DFT results

Q: What does r2SCAN with spin–orbit coupling give for Fe4IrGa (P4/mmm)?
A: The spin magnetisation is 1.80 T.

Q: What does r2SCAN with spin–orbit coupling give for K3Li2NbF9 (P-3m1)?
A: The spin magnetisation is 0.06 T.